Crystal	Space group	Case	Functional	Remark	Result
Ti2MnGe2	P4/mbm	-	r2SCAN	-	optical dielectric constant (real part, 633 nm) 3.7; ε2 at 633 nm 19
Cu4PbSrO4	I-4m2, no. 119	-	TM	doubtful: the cell isn't fully relaxed	formation energy per atom -1.0 eV atom⁻¹
InIrSr2	Amm2, no. 38	-	r2SCAN	-	optical dielectric constant (real part, 633 nm) -1.3; ε2 at 633 nm 12
C14H16N2O3	P-1, no. 2	-	r2SCAN+SOC	-	spin splitting ΔEVB 0.00 meV; VB spin-splitting coefficient α 0.00 eV Å; CB spin splitting 0.00 meV; conduction-band spin-splitting constant α 0.00 eV Å
Sc2NiO4	P-1, no. 2	-	r2SCAN+U	-	crystallographic density Dx 4.58 g/cc
OsO2(110)–Ag(111) interface	-	-	r2SCAN+rVV10	-	work of separation 1.42 J/m²; work of adhesion Wad (at most 2γ_metal) 1.42 J/m²; Young's contact angle 81 deg; interfacial separation 1.76 Å
Ag5PSe4Cl2	Amm2	-	r2SCAN	-	E_above_hull 0.0 meV atom⁻¹; cohesive energy per atom 2.88 eV atom⁻¹; crystallographic density Dx 5.61 g/cc
NiBa2O4	I4/mmm, no. 139	at 300 K	r2SCAN+U	metallic, and in good metals electrons carry most of the heat; the lattice part leaves out scattering by electrons, so may be too high	κL,a 5.2 W/(m·K); κph ∥ b 5.2 W/(m·K); lattice part of the thermal conductivity along c 3.3 W/(m·K)